Calculated properties

Compound	Symmetry	Theory	Result
Ga2PtMg2	C2/m, monoclinic	r²SCAN	unit cell volume (20 atoms) 365.8 Å³
Tl2CaGeSe4	I-42m, tetragonal	PBE0-1/3	unit cell volume (16 atoms) 460.5 Å³; volume per atom 28.78 Å³
SrS3 (strontium trisulfide)	Aea2, orthorhombic	PBEsol	unit cell volume 382.9 Å³; number of atoms in the cell 16; volume per atom 23.93 Å³
KTaCl6	C2/m	r²SCAN+rVV10	unit cell volume (32 atoms) 921.0 Å³
rutile tungsten dioxide	-	TM	unit cell volume 67.11 Å³; number of formula units Z 2; volume per atom 11.18 Å³
Sc2ZnSe4 spinel	-	r²SCAN	unit cell volume (Z = 8) 1331 Å³
Pb2SnPr2	P4/mbm, tetragonal	PBEsol	unit cell volume (10 atoms) 297.7 Å³; volume per atom 29.77 Å³
Sr3La3Sc3Ge2SiO18	P3	r²SCAN	unit cell volume (30 atoms) 357.3 Å³; volume per atom 11.91 Å³
TaSbO5	Amm2, orthorhombic	PBEsol+U	unit cell volume (14 atoms) 197.5 Å³
SnAl2O5	Cmcm, orthorhombic	r²SCAN+rVV10	unit cell volume (Z = 4) 347.8 Å³
HgAg2GeTe4	I-4, tetragonal	r²SCAN+rVV10	unit cell volume (16 atoms) 507.8 Å³
cubic spinel cadmium indate	-	r²SCAN	unit cell volume 778.9 Å³; number of atoms in the cell 56